r2SCAN+rVV10 gives BaGaN (space group Pmma) a wavelength (dip in reflectance) of 440 nm and a reflectance (dip in reflectance) of 22 %.
r2SCAN gives Ba2Pt6GaSi (space group R-3m) a wavelength (dip in reflectance) of 520 nm and a reflectance (dip in reflectance) of 48 %.
r2SCAN predicts that Li2BaMg2Ge2 (space group R-3m) has a wavelength (dip in reflectance) of 520 nm and a reflectance (dip in reflectance) of 41 %.
r2SCAN predicts that Y4Si3 (space group I-43d) has a wavelength (dip in reflectance) of 430 nm and a reflectance (dip in reflectance) of 35 %.
r2SCAN predicts that YZr2Co2 (space group I4/mmm) has a wavelength (dip in reflectance) of 650 nm and a reflectance (dip in reflectance) of 51 %.
r2SCAN predicts that Ti6TaIr5 (space group Cmmm) has a wavelength (dip in reflectance) of 410 nm and a reflectance (dip in reflectance) of 49 %.
r2SCAN predicts that LaNbRu2 (space group P4/mmm) has a wavelength (dip in reflectance) of 440 nm and a reflectance (dip in reflectance) of 52 %.
r2SCAN gives shandite-type Ni3Tl2S2 a wavelength (dip in reflectance) of 540 nm and a reflectance (dip in reflectance) of 42 %.
r2SCAN gives CrMnFe2 (space group P4mm) a wavelength (dip in reflectance) of 440 nm and a reflectance (dip in reflectance) of 52 %.
r2SCAN gives hexagonal osmium diboride a wavelength (dip in reflectance) of 660 nm and a reflectance (dip in reflectance) of 41 %.
r2SCAN gives LaPdPtGa (space group P-6m2) a wavelength (dip in reflectance) of 480 nm and a reflectance (dip in reflectance) of 38 %.
r2SCAN predicts that ordered Hf2In0.5Al0.5N (space group P-6m2) has a wavelength (dip in reflectance) of 560 nm and a reflectance (dip in reflectance) of 47 %.
r2SCAN predicts that CaZn3Al4 (space group P4/mmm) has a wavelength (dip in reflectance) of 700 nm and a reflectance (dip in reflectance) of 46 %.
r2SCAN gives Ti4NiRu (space group P4/mmm) a wavelength (dip in reflectance) of 390 nm and a reflectance (dip in reflectance) of 53 %.
r2SCAN predicts that Ta4AlSiC2 (space group P-6m2) has a wavelength (dip in reflectance) of 440 nm and a reflectance (dip in reflectance) of 41 %.
r2SCAN gives Ni2AuIn (space group I-4m2) a wavelength (dip in reflectance) of 390 nm and a reflectance (dip in reflectance) of 40 %.
r2SCAN gives Ba2AgZn4Ga3 (space group P-4m2) a wavelength (dip in reflectance) of 720 nm and a reflectance (dip in reflectance) of 58 %.
r2SCAN gives Sc6MgBi2 (space group P-62m) a wavelength (dip in reflectance) of 520 nm and a reflectance (dip in reflectance) of 38 %.
r2SCAN predicts that Y2Pt4ZnAl3 (space group P-4m2) has a wavelength (dip in reflectance) of 420 nm and a reflectance (dip in reflectance) of 34 %.
r2SCAN predicts that CePd2Si2 (space group I4/mmm) has a wavelength (dip in reflectance) of 420 nm and a reflectance (dip in reflectance) of 31 %.
r2SCAN predicts that Sr2NbO4 (space group I4/mmm) has a wavelength (dip in reflectance) of 630 nm and a reflectance (dip in reflectance) of 5 %.
r2SCAN+rVV10 gives BiTiS2 (space group P3m1) a wavelength (dip in reflectance) of 560 nm and a reflectance (dip in reflectance) of 40 %.
r2SCAN predicts that TbMg3 (space group Fm-3m) has a wavelength (dip in reflectance) of 440 nm and a reflectance (dip in reflectance) of 48 %.
r2SCAN predicts that Y2Ag2Sn (space group P4/mbm) has a wavelength (dip in reflectance) of 500 nm and a reflectance (dip in reflectance) of 49 %.